Computed values

monoclinic La6AuS5 (lanthanum gold sulfide) [C2/m, no. 12]
functional: r2SCAN+rVV10
states at the Fermi level per eV per atom of its element (La 5d): 0.75
states at the Fermi level per eV per atom of its element (La 4f): 0.13
states at the Fermi level per eV per atom of its element (Au 5d): 0.043
states at the Fermi level per eV per atom of its element (S 3p): 0.069

orthorhombic LaBi2 intermetallic [Cmmm, no. 65]
functional: r2SCAN+rVV10
states at the Fermi level per eV per atom of its element (La 5d): 0.35
states at the Fermi level per eV per atom of its element (La 4f): 0.12
states at the Fermi level per eV per atom of its element (Bi 6s): 0.027
states at the Fermi level per eV per atom of its element (Bi 6p): 0.37

tetragonal TiFeIr4Zn2 intermetallic [P4/mmm, no. 123]
functional: DFT (r2SCAN)
states at the Fermi level per eV per atom of its element (Ti 3d): 0.14
states at the Fermi level per eV per atom of its element (Fe 3d): 0.13
states at the Fermi level per eV per atom of its element (Ir 5d): 0.22
states at the Fermi level per eV per atom of its element (Zn 3d): 0.009

monoclinic Ba3Ag2In4 intermetallic [C2/m, no. 12]
functional: DFT (r2SCAN)
states at the Fermi level per eV per atom of its element (Ba 5d): 0.60
states at the Fermi level per eV per atom of its element (Ag 4d): 0.047
states at the Fermi level per eV per atom of its element (In 5s): 0.035
states at the Fermi level per eV per atom of its element (In 5p): 0.91

LaNiRuSi2 [I-4m2]
functional: DFT (r2SCAN)
states at the Fermi level per eV per atom of its element (La 5d): 0.60
states at the Fermi level per eV per atom of its element (La 4f): 0.077
states at the Fermi level per eV per atom of its element (Ni 3d): 0.39
states at the Fermi level per eV per atom of its element (Ru 4d): 0.52
states at the Fermi level per eV per atom of its element (Si 3p): 0.21

tetragonal Sm2Pd2Cd intermetallic [P4/mbm, no. 127]
functional: DFT (r2SCAN)
states at the Fermi level per eV per atom of its element (Sm 5d): 1.05
states at the Fermi level per eV per atom of its element (Pd 4d): 0.12
states at the Fermi level per eV per atom of its element (Cd 4d): 0.008

rhombohedral BaPdAu2 intermetallic [R-3m, no. 166]
functional: DFT (r2SCAN)
states at the Fermi level per eV per atom of its element (Ba 5d): 0.51
states at the Fermi level per eV per atom of its element (Pd 4d): 0.50
states at the Fermi level per eV per atom of its element (Au 5d): 0.11

orthorhombic Ca2Rh5Ge4 (calcium rhodium germanide) [Fmmm, no. 69]
functional: DFT (r2SCAN)
states at the Fermi level per eV per atom of its element (Ca 3d): 0.24
states at the Fermi level per eV per atom of its element (Rh 4d): 0.46
states at the Fermi level per eV per atom of its element (Ge 4s): 0.061
states at the Fermi level per eV per atom of its element (Ge 4p): 0.34

tetragonal NiPd3Au4 intermetallic [I4/mmm, no. 139]
functional: DFT (r2SCAN)
states at the Fermi level per eV per atom of its element (Ni 3d): 1.56
states at the Fermi level per eV per atom of its element (Pd 4d): 0.50
states at the Fermi level per eV per atom of its element (Au 5d): 0.14

rhombohedral Sc3Ni7Ga2 intermetallic [R-3m, no. 166]
functional: DFT (r2SCAN)
states at the Fermi level per eV per atom of its element (Sc 3d): 0.58
states at the Fermi level per eV per atom of its element (Ni 3d): 0.63
states at the Fermi level per eV per atom of its element (Ga 4s): 0.038
states at the Fermi level per eV per atom of its element (Ga 4p): 0.33

hexagonal ZrTaAlC (zirconium tantalum aluminum carbide) [P-6m2, no. 187]
functional: DFT (r2SCAN)
states at the Fermi level per eV per atom of its element (Zr 4d): 0.84
states at the Fermi level per eV per atom of its element (Ta 5d): 0.41
states at the Fermi level per eV per atom of its element (Al 3p): 0.18
states at the Fermi level per eV per atom of its element (C 2p): 0.058

hexagonal Ti5P3 (titanium phosphide) [P6_3/mcm, no. 193]
functional: DFT (r2SCAN)
states at the Fermi level per eV per atom of its element (Ti 3d): 1.23
states at the Fermi level per eV per atom of its element (P 3p): 0.070